First-principles data

lithium palladium copper hydride (LiPd2CuH) (P4/mmm)
functional: r²SCAN
formation enthalpy: -0.3 eV per atom

chromium rhodium sulfide (Cr3RhS6) (P-1)
functional: GGA-PBE
formation enthalpy: -0.6 eV per atom

La2PBr2 (P-3m1)
functional: optB86b-vdW
formation enthalpy: -1.9 eV per atom

calcite LuBO3 (R-3c)
functional: r²SCAN
formation enthalpy: -3.4 eV per atom

titanium niobium carbide (TiNb8C8) (P-31m)
functional: GGA-PBEsol
formation enthalpy: -0.7 eV per atom

lithium magnesium palladium silicide (Li3MgPd2Si2) (R3m)
functional: GGA-PBEsol
formation enthalpy: -0.6 eV per atom

HfNiSi (F-43m)
functional: PET-OMat-S (machine-learned potential)
formation enthalpy: -0.8 eV per atom

neodymium palladium silver arsenide (NdPdAg4As2) (P2_1/m)
functional: r²SCAN
formation enthalpy: -0.5 eV per atom